* SrPdNiGa5(010) surface (space group Imm2), 7.1 Å film: GGA-PBEsol D(E) averaged from about 0.2 eV below to about 0.2 eV above EF 0.568 states/eV per atom
* LaFe2Si(11-20) surface (space group R-3m), 8.1 Å film: optPBE-vdW D(E) averaged from about 0.2 eV below to about 0.2 eV above EF 0.993 states/eV per atom, spin polarization P close to the Fermi level -15.07 %, maximum atom-resolved spin moment 2.042 Bohr magnetons
* Pt2CuAl4 (space group I4/mmm): OFR2 D(E) averaged from about 0.2 eV below to about 0.2 eV above EF 0.312 states/eV per atom
* Mg5Ag (space group R32), on the lattice of Mg5In: MS0 D(E) averaged from about 0.2 eV below to about 0.2 eV above EF 0.329 states/eV per atom
* ZnMnP (space group P4/nmm): PBEsol+SOC D(E) averaged from about 0.2 eV below to about 0.2 eV above EF 0.487 states/eV per atom, maximum atom-resolved spin moment 1.817 Bohr magnetons, maximum absolute local orbital moment 0.010 Bohr magnetons
* C15 Laves phase BaPt2: GGA-PBEsol D(E) averaged from about 0.2 eV below to about 0.2 eV above EF 0.582 states/eV per atom, ħω_p (directional average) 3.728 eV, direction-averaged ρλ 17.24 10⁻¹⁶ Ω m²
* MnBr2Cl (space group Ama2): HSE D(E) averaged from about 0.2 eV below to about 0.2 eV above EF 0.178 states/eV per atom, spin polarization P close to the Fermi level 100 %, maximum atom-resolved spin moment 4.089 Bohr magnetons
* BaMg2LaCo (space group P4/mmm): r²SCAN D(E) averaged from about 0.2 eV below to about 0.2 eV above EF 0.642 states/eV per atom
* TiFeO3 (space group Amm2): BLYP D(E) averaged from about 0.2 eV below to about 0.2 eV above EF 0.392 states/eV per atom, spin polarization P close to the Fermi level -99.79 %, maximum atom-resolved spin moment 3.557 Bohr magnetons [experiment: TiFeO3 (R-3): ordered moment 4 μB (for Fe, approximate, neutron diffraction)]
* Ge2MnSe4 (space group R-3m), at 2 GPa: DFT-LDA D(E) averaged from about 0.2 eV below to about 0.2 eV above EF 0.474 states/eV per atom, spin polarization P close to the Fermi level 25.41 %, maximum atom-resolved spin moment 3.433 Bohr magnetons
* ScNb2Ru3 (space group P4/mmm): HSE (remark: doubtful) D(E) averaged from about 0.2 eV below to about 0.2 eV above EF 0.355 states/eV per atom
* Mg2AuAg, (110) slab, about 9 Å thick, with Cd for the outermost Ag: r²SCAN (remark: doubtful) D(E) averaged from about 0.2 eV below to about 0.2 eV above EF 0.290 states/eV per atom
* Ge5Si2C (space group P3m1): SCAN D(E) averaged from about 0.2 eV below to about 0.2 eV above EF 0.064 states/eV per atom
* Hf2Nb2C3 (space group C2/m): GAM D(E) averaged from about 0.2 eV below to about 0.2 eV above EF 0.304 states/eV per atom
* Sb3Se2 (space group I4/mmm): rVV10 D(E) averaged from about 0.2 eV below to about 0.2 eV above EF 0.593 states/eV per atom
* CrGeN2 (space group P63/mmc): GGA-PBEsol D(E) averaged from about 0.2 eV below to about 0.2 eV above EF 0.332 states/eV per atom, G_VRH 140.1 GPa, Hill-averaged Young's modulus 343.6 GPa, elastic stiffness c11 363.9 GPa, elastic stiffness c12 103.8 GPa, elastic stiffness c13 98.31 GPa